Q: What does HSE06 + spin-orbit coupling give for Al0.5Ga0.5N/In0.125Al0.125Ga0.75N on GaN(0001)?
A: The conduction band lineup (In₀.₁₂₅Al₀.₁₂₅Ga₀.₇₅N measured from Al₀.₅Ga₀.₅N) is -0.767 eV, the computed energy gap of Al₀.₅Ga₀.₅N is 4.121 eV and the computed energy gap of In₀.₁₂₅Al₀.₁₂₅Ga₀.₇₅N is 2.932 eV.

Q: What does r2SCAN shifted to the HSE06 gap give for orthorhombic Y₃O₂F₅ (Pnma)?
A: The RI at 589 nm (along a) is 1.72, the b-axis refractive index at 589 nm is 1.69 and the RI at 589 nm (along c) is 1.69.

Q: What does r2SCAN+rVV10 give for the (112̄2) surface plane of hexagonal niobium diboride?
A: The surface energy σ is 2.4 J/m^2.

Q: What does r²SCAN give for a statistically disordered mixed crystal of BeₓV₁₋ₓTe (x = 0.967) (F4̄3m)?
A: The mean abs. μ_spin in V spheres is 2.46 Bohr magnetons.

Q: What does r²SCAN give for tetragonal La₃Ta₂N₆ (I4/mmm)?
A: The worst-axis resistivity scaling figure of merit ρ0 × λ is 739 ×10⁻¹⁶ Ω m².

Task: estimate the PBEsol result for orthorhombic MgZn₅O₆ (C222).
Answer: average volume per atom 12 Å^3/atom

Task: estimate the r²SCAN result for Rb4PtAs2 (R-3m) (at 6 GPa).
Answer: ΔV/V0 -20.67 %

Q: What does PET-OMat-S (machine-learned potential) give for rhombohedral Pd₃Te₂ (R32)?
A: The formation energy from the elements is -0.4 eV atom⁻¹.

Task: estimate the r²SCAN result for tetragonal BaRu₂Sn₂B (P4/mmm).
Answer: imaginary part of the interband dielectric function at 0.5 eV 9.5, imaginary part of the interband dielectric function at 0.75 eV 21, imaginary part of the interband dielectric function at 1 eV 22, imaginary part of the interband dielectric function at 1.25 eV 16, imaginary part of the interband dielectric function at 1.5 eV 19 and imaginary part of the interband dielectric function at 2 eV 15

Task: estimate the r²SCAN result for cubic ZrRhPdGa (F4̄3m).
Answer: average net Bader charge per Zr atom 1.73 e, average net Bader charge per Rh atom -1.09 e, average net Bader charge per Pd atom -0.85 e and average net Bader charge per Ga atom 0.21 e

Task: estimate the r²SCAN result for hexagonal FeCoAs (P6̄2m).
Answer: average volume per atom 12 Å^3/atom

Q: What does DD-RSH-CAM give for an arsenic monovacancy in monoclinic ordered BeSnAs₁.₅P₀.₅ (C2) (at (0, 0.8, 0), Wyckoff 2a)?
A: The (+/0) CTL above the VBM is 0.66 eV, the (+/0) CTL below the CBM is 0.72 eV, the (0/−) CTL above the VBM is 0.92 eV and the (0/−) CTL below the CBM is 0.46 eV.

Q: What does r²SCAN give for Co2Ti3N3 (I4/mmm)?
A: The G is 159 GPa and the modulus of elasticity in tension is 395 GPa.

Q: What does r²SCAN give for monoclinic BiAlO₃ (P2₁/c)?
A: The per-atom electron population of the occupied Bi(6s) states is 1.7, the bismuth 6s band centre (filled states only, valence band top at zero) is -8.09 eV, the per-atom electron population of the occupied Bi(6p) states is 1.4, the bismuth 6p band centre (filled states only, valence band top at zero) is -3.57 eV, the per-atom electron population of the occupied Al(3p) states is 0.7 and the aluminum 3p band centre (filled states only, valence band top at zero) is -3.91 eV.

Task: estimate the PBEsol+DMFT at 600 K with a fixed double counting result for orthorhombic V₃AsN (Cmcm).
Answer: magnetic-ion contribution to the states at the poorer edge of the DMFT gap (0 if there is no gap or a wide band sets it) 0.00 %

Q: What does r2SCAN+rVV10 give for the (11-24) surface of BaAuP (P63/mmc)?
A: The surface energy σ is 0.8 J/m^2.